First-principles data

Q: What does r2SCAN meta-GGA give for AcZn₂PN₄ (I4̄2m, #121)?
A: The electron effective mass in the ab plane is 0.27 mₑ and the electron effective mass along c is 0.30 mₑ.

Q: What does r2SCAN meta-GGA give for Dy₃S₂Cl₅ (Pnma, #62) (remark: without LO-TO splitting)?
A: The highest optical phonon frequency at Γ is 333 cm-1.

Q: What does HSE06 hybrid DFT give for Na5MoO4N (Cmcm)?
A: The theoretical Eg^dir is 4.16 eV and the theoretical fundamental gap including spin–orbit effects is 4.10 eV.

Q: What does r2SCAN meta-GGA give for NiPdSb (P4/nmm, #129) (remark: elastically unstable)?
A: The crystal density is 9.75 g/cm³.

Task: estimate the r2SCAN meta-GGA result for Sc₈Ta (I4/mmm, #139).
Answer: Sc 3d partial density of states at the Fermi level per eV per Sc atom 0.97 and Ta 5d partial density of states at the Fermi level per eV per Ta atom 0.67

Q: What does r2SCAN meta-GGA give for BiBO3 (P21/c)?
A: The hole Fröhlich parameter αh is 3.19, the binding energy E_pol of a hole polaron is 181 meV, the effective mass of the hole polaron is 2.4 mₑ and the averaged LO-phonon energy ELO is 54 meV.

Task: estimate the r2SCAN meta-GGA result for IrPtZn₄Ge₂ (P6̄m2, #187).
Answer: n(Ir 5d) per atom summed over filled states 8.4, normalized first moment of the occupied Ir 5d projected density of states about EF -3.54 eV, n(Pt 5d) per atom summed over filled states 9.1, normalized first moment of the occupied Pt 5d projected density of states about EF -4.65 eV, n(Zn 3d) per atom summed over filled states 10 and normalized first moment of the occupied Zn 3d projected density of states about EF -7.88 eV

Task: estimate the HISS+SOC result for K3Sc2AlSb3H3 (R3) (on the lattice of Rb3Sc2AlSb3H3).
Answer: theoretical bandgap 2.36 eV